Ge(TeO3)2 (P21/c), O vacancy, site 4e at 0.19 0.09 0.24; r2SCAN with HSE06 band edges (remark: further charges may be stable); (+2/+1) thermodynamic transition level above the valence band edge: 2.15 eV; (+2/+1) thermodynamic transition level below the conduction band edge: 3.23 eV; (+1/0) thermodynamic transition level above the valence band edge: 2.40 eV; (+1/0) thermodynamic transition level below the conduction band edge: 2.98 eV
ordered Ta5Te0.5Se1.5 (P4mm, No. 99); r2SCAN+rVV10; volume-normalised absorption cross-section of a small spherical particle in water over 400–700 nm: 14 μm²/μm³; volume-normalised absorption cross-section of a small spherical particle in water over 700–1350 nm: 5.0 μm²/μm³
LaSc3 (P-6m2, No. 187); HSE; formation energy per atom: 0.07 eV/atom
HgCd3Te4 (I-42m), Fe on Cd's site, site 2b at 0 0 0.5, in the growth that favours it most; r2SCAN+rVV10 with HSE06 band edges; formation energy ΔEf with the Fermi level at the center of the bandgap: 0.45 eV
Mg2MnIn3S8 (C2/m, No. 12), temperature: 600 K; r²SCAN; lattice contribution to the thermal conductivity: 2.2 W/m·K; lattice thermal conductivity without isotope scattering: 2.2 W/m·K; κL at 100 nm grain size: 1.5 W/m·K; thermal diffusivity α (lattice only): 1.2 mm²/s; volumetric heat capacity at constant volume: 1.85 MJ/(m³ K); anharmonic phonon line width in % of frequency (heat-capacity-weighted average): 5.1
ordered In0.875Ga0.125P0.75As0.25 (Pm, No. 6), As_P⁰ defect (site 1 of 6), 32-atom supercell, referenced to the pure elements; r²SCAN; E_f: 0.05 eV
Na2LiRhH6 (P-3m1, No. 164), (0001) in-plane biaxial strain of -0.8%; HSE06+BSE; photon energy of the first optically allowed exciton resonance: 3.611 eV; n at 589 nm including e–h interaction: 2.073
K3GeSe3 (C2/m, No. 12), -3.6% (010) biaxial strain, out-of-plane dimension fixed; HSE; theoretical direct gap Eg,dir: 2.984 eV
ordered Mg2PtIn0.5Al0.5 (P-6m2, No. 187); r²SCAN; bulk modulus B: 94 GPa
In2GeTe4 (I-42m, No. 121); HSE06 + spin-orbit coupling; conductivity-to-relaxation-time ratio (undoped, a direction, 300 K): 0.011 ×10¹⁸ per Ω m s; conductivity-to-relaxation-time ratio (undoped, a direction, 600 K): 0.54 ×10¹⁸ per Ω m s; conductivity-to-relaxation-time ratio (undoped, a direction, 900 K): 2.5 ×10¹⁸ per Ω m s; conductivity-to-relaxation-time ratio (undoped, c direction, 300 K): 0.0080 ×10¹⁸ per Ω m s; conductivity-to-relaxation-time ratio (undoped, c direction, 600 K): 0.40 ×10¹⁸ per Ω m s; conductivity-to-relaxation-time ratio (undoped, c direction, 900 K): 1.8 ×10¹⁸ per Ω m s
Pt7Cu (Fm-3m, No. 225); MN15-L; N(E) within ~0.2 eV of EF: 1.253 states/eV per atom
KCuTe (P63/mmc); HSE; theoretical band gap Eg: 1.75 eV
amorphous Ta60La23Al17 oxide; r2SCAN+rVV10 (remark: a learned potential made the glass); mass density ρm: 7.00 g/cm^3
Sr4RhNbO8 (Cmmm, No. 65), temperature: 300 K; r²SCAN; median heat-carrier MFP: 9.7 nm; median heat-carrier speed: 3.2 km/s; median relaxation time of heat-carrying phonons: 2.9 ps
Hf2VCo3 (R-3m, No. 166); r²SCAN; V/N: 13.8 Å³ per atom
Sr2MnSbSe5 (Cmc21, No. 36); r2SCAN+rVV10; Vzz at the Mn nucleus: 0.84 ×10²¹ V/m²; EFG asymmetry parameter η at the Mn site: 0.37; magnitude of e²qQ/h at the Mn site: 6.72 MHz; highest ν_NQR(Mn): 1.97 MHz; Vzz at the Sb nucleus: -11.1 ×10²¹ V/m²; EFG asymmetry parameter η at the Sb site: 0.00
Pr2MgPdO6 (P21/c); r²SCAN; ⟨V_Bader⟩(Pr): 16.5 Å3; ⟨V_Bader⟩(Mg): 4.4 Å3; ⟨V_Bader⟩(Pd): 10.4 Å3; ⟨V_Bader⟩(O): 12.4 Å3
ordered Ga0.5Al0.5P (P3m1, No. 156), temperature: 300, grain: 20; r²SCAN; largest principal value of the r2SCAN BTE lattice thermal conductivity tensor at 300 K: 60.92 W/m·K; isotope-pure κph at T = 300 K, averaged over directions (BTE, r2SCAN): 56.74 W/m·K; four-phonon scattering rate of heat-carrying phonons normalized to their total rate at 300 K (Boltzmann equation, r2SCAN functional): 6.2 %; phonon mean free path at 50% cumulative lattice thermal conductivity at 300 K (BTE, r2SCAN): 448.6 nm; aa component of the lattice thermal conductivity tensor at 300 K (BTE with r2SCAN force constants): 60.92 W/m·K; phonon thermal conductivity along b at 300 K from r²SCAN Boltzmann transport calculations: 60.92 W/m·K
Sc3Ag2In (P4/mmm, No. 123); r²SCAN; In 5p electron count per atom (filled states): 2.6; occupied In 5p band center relative to the Fermi level: -2.51 eV
α-vanadia, O_i defect; r2SCAN+rVV10 with HSE06 band edges (remark: further charges may be stable); (0/-2) thermodynamic transition level above the valence band edge: 2.63 eV; (0/-2) thermodynamic transition level below the conduction band edge: 0.63 eV
CoPd5Ge2Si(122) surface (Amm2, No. 38); r²SCAN; specific surface energy: 1.39 J m⁻²
Y2NiRhAl (Imm2, No. 44); r²SCAN; lightness in the CIE L*a*b* color space: 76; CIELAB a*: 3; CIE b*: 0.00; CIELAB chroma C*: 3
RbCaBiI6 (P312, No. 149); HSE; theoretical band gap Eg: 3.57 eV
K3V5O14 (potassium pentavanadate) (P-1, No. 2), temperature: 300; Boltzmann equation in r2SCAN+rVV10; isotropically averaged lattice contribution to the thermal conductivity at 300 K (vdW-corrected r2SCAN): 0.61 W/m·K; lowest principal lattice thermal conductivity at 300 K from the phonon Boltzmann equation with r2SCAN force constants: 0.50 W/m·K; ratio of largest to smallest principal lattice thermal conductivity at 300 K from the phonon Boltzmann equation at the r²SCAN level: 1.46; mean relative phonon linewidth at 300 K (BTE, r2SCAN): 5.22 %; relative coherence contribution to the lattice thermal conductivity at 300 K (BTE, r2SCAN): 44.18 %
InP (indium(III) phosphide), (O_P + O_P) complex; HSE (remark: shallow levels aren't counted); most positive stable charge state: 2 e; most negative thermodynamically stable charge state: 0 e
K2IrCl2Br4 (C2/m), (001) surface, 11.7 Å film; GGA-PBEsol; specific surface energy: 0.08 J m⁻²
MgZn3Ga (P21/m, No. 11); r²SCAN; DOS(EF): 0.22 per eV per atom
YNi5As2 (Immm, No. 71); r²SCAN; d ln M/d ln V: 3.84
TiAgAl5 (P4/mmm); SevenNet-0 (machine-learned potential); V/N: 16.9 Å³ per atom
VCr5Rh6 (Immm, No. 71); r²SCAN; ⟨q_Bader⟩(V): 1.21 e; ⟨q_Bader⟩(Cr): 0.80 e; ⟨q_Bader⟩(Rh): -0.87 e
Pd(110)–ML BiOI interface; r2SCAN+rVV10; Wad (unrelaxed): 1.072 J m⁻²; interfacial spacing: 1.825 Å; contact work function: 4.871 eV; sheet-induced vacuum level shift: -0.307 eV
InSbS (C2/m, No. 12), Br_S defect; DD-RSH-CAM (remark: further charges may be stable); (+1/-1) thermodynamic transition level above the valence band edge: 1.31 eV